Calculated properties

According to r²SCAN, Pd2BaGe2 in I4/mmm, tetragonal has a unit cell volume of 224.0 Å³, a number of formula units Z of 2 and a volume per atom of 22.40 Å³.

According to r²SCAN+U, CrLi2O4 in R-3, rhombohedral has a unit cell volume (hexagonal axes, 126 atoms) of 1569 Å³.

At the r²SCAN level, UN2 in P4_2/mnm, tetragonal shows a unit cell volume (Z = 2) of 84.90 Å³.

At the GGA-PBE level, SiO2 in C2/c, monoclinic shows a unit cell volume of 372.8 Å³, a number of atoms in the cell of 24 and a volume per atom of 15.54 Å³.

According to r²SCAN, TcSc22CaSe24S24 in P1, triclinic has a unit cell volume (Z = 1) of 1560 Å³.

According to GGA-PBEsol, Mg4Se3O in P-43m, cubic has a unit cell volume (8 atoms) of 172.6 Å³ and a volume per atom of 21.58 Å³.

At the GGA-PBEsol level, Al4PAs3 in Pmm2, orthorhombic shows a unit cell volume (8 atoms) of 178.2 Å³ and a volume per atom of 22.27 Å³.

At the r²SCAN+U level, TiMn9O20 in C2/m, monoclinic shows a unit cell volume (Z = 4) of 1328 Å³.